Simulation summary

glassy Sn0.06Se0.94 / r²SCAN+rVV10 (remark: a learned potential made the glass) / specific heat capacity in the harmonic approximation at 100 K: 0.224 J/g·K / specific heat capacity in the harmonic approximation at 150 K: 0.261 J/g·K / specific heat capacity in the harmonic approximation at 200 K: 0.278 J/g·K / specific heat capacity in the harmonic approximation at 250 K: 0.288 J/g·K / specific heat capacity in the harmonic approximation at room temperature: 0.293 J/g·K / specific heat capacity in the harmonic approximation at 400 K: 0.299 J/g·K
glassy In0.68Sn0.26W0.06O1.72 / r²SCAN+rVV10 (remark: a learned potential made the glass) / specific heat capacity in the harmonic approximation at 100 K: 0.160 J/g·K / specific heat capacity in the harmonic approximation at 150 K: 0.232 J/g·K / specific heat capacity in the harmonic approximation at 200 K: 0.288 J/g·K / specific heat capacity in the harmonic approximation at 250 K: 0.328 J/g·K / specific heat capacity in the harmonic approximation at room temperature: 0.358 J/g·K / specific heat capacity in the harmonic approximation at 400 K: 0.395 J/g·K
glassy C-H-B (15 at.% H and 10 at.% B, balance C, ρ = 2.943 g/cm³) / r²SCAN+rVV10 (remark: a learned potential made the glass; the glass is under strong stress) / specific heat capacity in the harmonic approximation at 100 K: 0.0657 J/g·K / specific heat capacity in the harmonic approximation at 150 K: 0.184 J/g·K / specific heat capacity in the harmonic approximation at 200 K: 0.344 J/g·K / specific heat capacity in the harmonic approximation at 250 K: 0.525 J/g·K / specific heat capacity in the harmonic approximation at room temperature: 0.712 J/g·K / specific heat capacity in the harmonic approximation at 400 K: 1.06 J/g·K
glassy Zr0.65Ta0.29Hf0.06O2.145 / r²SCAN+rVV10 (remark: a learned potential made the glass) / specific heat capacity in the harmonic approximation at 100 K: 0.149 J/g·K / specific heat capacity in the harmonic approximation at 150 K: 0.230 J/g·K / specific heat capacity in the harmonic approximation at 200 K: 0.293 J/g·K / specific heat capacity in the harmonic approximation at 250 K: 0.340 J/g·K / specific heat capacity in the harmonic approximation at room temperature: 0.375 J/g·K / specific heat capacity in the harmonic approximation at 400 K: 0.419 J/g·K
glassy SiBCaOxNy (Si:B:Ca = 78:14:8, O:N = 22:78) / r²SCAN+rVV10 (remark: a learned potential made the glass) / specific heat capacity in the harmonic approximation at 100 K: 0.187 J/g·K / specific heat capacity in the harmonic approximation at 150 K: 0.338 J/g·K / specific heat capacity in the harmonic approximation at 200 K: 0.477 J/g·K / specific heat capacity in the harmonic approximation at 250 K: 0.600 J/g·K / specific heat capacity in the harmonic approximation at room temperature: 0.705 J/g·K / specific heat capacity in the harmonic approximation at 400 K: 0.865 J/g·K
glassy Ge0.31Te0.16Se0.53 / r²SCAN+rVV10 (remark: a learned potential made the glass) / specific heat capacity in the harmonic approximation at 100 K: 0.204 J/g·K / specific heat capacity in the harmonic approximation at 150 K: 0.243 J/g·K / specific heat capacity in the harmonic approximation at 200 K: 0.262 J/g·K / specific heat capacity in the harmonic approximation at 250 K: 0.273 J/g·K / specific heat capacity in the harmonic approximation at room temperature: 0.279 J/g·K / specific heat capacity in the harmonic approximation at 400 K: 0.285 J/g·K
glassy Hf0.62La0.38O1.81 / r²SCAN+rVV10 (remark: a learned potential made the glass) / specific heat capacity in the harmonic approximation at 100 K: 0.134 J/g·K / specific heat capacity in the harmonic approximation at 150 K: 0.192 J/g·K / specific heat capacity in the harmonic approximation at 200 K: 0.236 J/g·K / specific heat capacity in the harmonic approximation at 250 K: 0.267 J/g·K / specific heat capacity in the harmonic approximation at room temperature: 0.289 J/g·K / specific heat capacity in the harmonic approximation at 400 K: 0.316 J/g·K
amorphous Si64Al25P11 oxide / r²SCAN+rVV10 (remark: a learned potential made the glass) / specific heat capacity in the harmonic approximation at 500 K: 0.975 J/g·K / specific heat capacity in the harmonic approximation at 600 K: 1.04 J/g·K
amorphous La45Al39Hf16 oxide / r²SCAN+rVV10 (remark: a learned potential made the glass) / specific heat capacity in the harmonic approximation at 500 K: 0.452 J/g·K / specific heat capacity in the harmonic approximation at 600 K: 0.467 J/g·K
glassy Zn0.42Ge0.25In0.17Al0.16O1.415 / r²SCAN+rVV10 (remark: a learned potential made the glass) / specific heat capacity in the harmonic approximation at 500 K: 0.579 J/g·K / specific heat capacity in the harmonic approximation at 600 K: 0.599 J/g·K
glassy As0.26Se0.74 / r²SCAN+rVV10 (remark: a learned potential made the glass) / specific heat capacity in the harmonic approximation at 100 K: 0.228 J/g·K / specific heat capacity in the harmonic approximation at 150 K: 0.268 J/g·K / specific heat capacity in the harmonic approximation at 200 K: 0.288 J/g·K / specific heat capacity in the harmonic approximation at 250 K: 0.299 J/g·K / specific heat capacity in the harmonic approximation at room temperature: 0.305 J/g·K / specific heat capacity in the harmonic approximation at 400 K: 0.311 J/g·K
glassy Si0.45As0.25Se0.3 / r²SCAN+rVV10 (remark: a learned potential made the glass) / specific heat capacity in the harmonic approximation at 100 K: 0.230 J/g·K / specific heat capacity in the harmonic approximation at 150 K: 0.302 J/g·K / specific heat capacity in the harmonic approximation at 200 K: 0.349 J/g·K / specific heat capacity in the harmonic approximation at 250 K: 0.379 J/g·K / specific heat capacity in the harmonic approximation at room temperature: 0.398 J/g·K / specific heat capacity in the harmonic approximation at 400 K: 0.420 J/g·K
glassy Zr0.9Ge0.05Te0.05O2 / r²SCAN+rVV10 (remark: a learned potential made the glass) / specific heat capacity in the harmonic approximation at 100 K: 0.175 J/g·K / specific heat capacity in the harmonic approximation at 150 K: 0.277 J/g·K / specific heat capacity in the harmonic approximation at 200 K: 0.356 J/g·K / specific heat capacity in the harmonic approximation at 250 K: 0.414 J/g·K / specific heat capacity in the harmonic approximation at room temperature: 0.456 J/g·K / specific heat capacity in the harmonic approximation at 400 K: 0.509 J/g·K
glassy SiBAlOxNy (Si:B:Al = 70:24:6, O:N = 83:17) / r²SCAN+rVV10 (remark: a learned potential made the glass; the cells have voids) / specific heat capacity in the harmonic approximation at 100 K: 0.255 J/g·K / specific heat capacity in the harmonic approximation at 150 K: 0.409 J/g·K / specific heat capacity in the harmonic approximation at 200 K: 0.542 J/g·K / specific heat capacity in the harmonic approximation at 250 K: 0.658 J/g·K / specific heat capacity in the harmonic approximation at room temperature: 0.756 J/g·K / specific heat capacity in the harmonic approximation at 400 K: 0.909 J/g·K
amorphous Fe62B19Co19 / r2SCAN meta-GGA (remark: a learned potential made the glass) / specific heat capacity in the harmonic approximation at 100 K: 0.232 J/g·K / specific heat capacity in the harmonic approximation at 150 K: 0.330 J/g·K / specific heat capacity in the harmonic approximation at 200 K: 0.389 J/g·K / specific heat capacity in the harmonic approximation at 250 K: 0.425 J/g·K / specific heat capacity in the harmonic approximation at room temperature: 0.449 J/g·K / specific heat capacity in the harmonic approximation at 400 K: 0.477 J/g·K
glassy SiLaOxNy (Si:La = 78:22, O:N = 65:35) / r²SCAN+rVV10 (remark: a learned potential made the glass) / specific heat capacity in the harmonic approximation at 500 K: 0.679 J/g·K / specific heat capacity in the harmonic approximation at 600 K: 0.720 J/g·K